Simulation summary

| formula | symmetry | system | theory | result |
|---|---|---|---|---|
| SrIn3 | P63/mmc | (10-11) surface, ending in 2 In over Sr | DFT-r2SCAN | work function φ 3.70 eV |
| orthorhombic MnNi | Pmma, orthorhombic | cell parameters taken from MnPt | DFT-HSE06 | density of states N(E) averaged over approximately E_F ± 0.4 eV 0.367 states/eV per atom; spin polarisation near the Fermi level -5.12 %; largest atomic spin magnetic moment 4.517 μB |